compound  space group  case  theory  result
monoclinic CaIrO₄  P2₁, No. 4  neutral V_Ir, Ir-rich conditions  r2SCAN  unrelaxed formation energy 10.49 eV; change of net moment 1.5 μB
ScZrN2  P4/mmm  neutral Zr vacancy, Zr-rich  r2SCAN  unrelaxed formation energy 5.44 eV; change of net moment 0.0 μB
trigonal SrAl₂Si₂  P3̄m1, No. 164  neutral V_Sr, Sr-rich conditions  r2SCAN  unrelaxed formation energy 3.70 eV
ZnSc4N2S  P-6m2  neutral Sc vacancy, site 2g at 0 0 0.36, Sc-rich  r2SCAN  unrelaxed formation energy 4.38 eV; change of net moment 0.0 μB
MAX-phase niobium gallium carbide  -  neutral V_Ga, Ga-rich conditions  r2SCAN  unrelaxed formation energy 2.71 eV; change of net moment 0.0 μB
delta-Pd2Al3  P-3m1  neutral Pd vacancy, Pd-rich  r2SCAN  unrelaxed formation energy 2.94 eV; change of net moment 0.0 μB
orthorhombic Zr₃Cu₄Si₄  Immm, No. 71  neutral V_Si, Si-rich chemical potentials, position 4i, (x, y, z) = (0, 0, 0.22)  r2SCAN  unrelaxed formation energy 2.49 eV; change of net moment 0.0 μB
orthorhombic lanthanum nickel carbide  Amm2, No. 38  neutral V_C, C-rich conditions  r2SCAN  unrelaxed formation energy 2.17 eV; change of net moment 0.0 μB